{"compound": "LiC", "space_group": "Cmcm, no. 63", "method": "r²SCAN", "cell volume (8 atoms) [Å³]": 66.08}